Computed values

When monoclinic CsCd2ScBr8 (space group C2/m, #12) is calculated with r2SCAN meta-GGA, the r²SCAN energy gap without spin-orbit interaction is 2.59 eV.

We ran r2SCAN meta-GGA on tetragonal AgInBr4 (space group P-42c, #112) and found that its r²SCAN energy gap without spin-orbit interaction is 2.51 eV.